Calculated properties

tin silicide SnSi5 in P2/m by r²SCAN -> frequency of the lowest Γ-point optical mode (negative values denote imaginary frequencies) 61.80 1/cm, direction-averaged CLTE at room temperature 3.148 ppm/°C, macroscopic Grüneisen parameter at room temperature 0.510, C_p at room temperature 124.38 J/(mol K), S(298.15 K) 137.22 J/(mol K)
intermetallic Ca2MgGa3 in Cm by r²SCAN -> ΔE_hull 28 meV/atom, atomisation energy per atom 2.87 eV per atom, N(E_F) 0.30 per eV per atom, bare Sommerfeld coefficient 4.26 mJ/(mol K²), mass density 3.85 g/cm3
intermetallic AgNi5 in Cmmm by PBEsol+DMFT -> linear specific heat coefficient γ 127.02 mJ/(mol K²)
platinum cobalt silicide PtCoSi in P4/nmm by PBEsol+DMFT -> linear specific heat coefficient γ 7.560 mJ/(mol K²)
intermetallic RhAgCuAl5 in P3m1 by PBEsol+DMFT -> linear specific heat coefficient γ 6.064 mJ/(mol K²)
intermetallic TiWMn in Cmcm by r²SCAN -> ΔE_hull 64 meV/atom, atomisation energy per atom 5.33 eV per atom, N(E_F) 0.39 per eV per atom, bare Sommerfeld coefficient 2.79 mJ/(mol K²), mass density 11.31 g/cm3, formation energy per atom including spin-orbit coupling -0.033 eV per atom
Ni2Si in Pnma by r²SCAN -> molar heat capacity at constant volume at 50 K 10.5 J/(mol K), molar heat capacity at constant volume at 100 K 33.6 J/(mol K), molar heat capacity at constant volume at 200 K 57.6 J/(mol K), molar heat capacity at constant volume at 298 K 66.0 J/(mol K), molar heat capacity at constant volume at 600 K 72.6 J/(mol K), molar heat capacity at constant volume at 1000 K 74.1 J/(mol K) [expt.: heat capacity = 72.57 J/(mol K) (298.15 K)]
BaCaZnSb2 in Cmc21 by r2SCAN+rVV10 -> molar heat capacity at constant volume at 50 K 58.5 J/(mol K), molar heat capacity at constant volume at 100 K 98.0 J/(mol K), molar heat capacity at constant volume at 200 K 117.0 J/(mol K), molar heat capacity at constant volume at 298 K 121.0 J/(mol K), molar heat capacity at constant volume at 600 K 124.0 J/(mol K), molar heat capacity at constant volume at 1000 K 124.5 J/(mol K)